First-principles data

compound; space group; method; remark; energy of mixing from Al2Te3 and Ga2Te3 in the Imm2 structure [meV/atom]
AlGa3Te6; P1, #1; HSE06; doubtful: it includes the strain energy of another functional's geometry; 0.373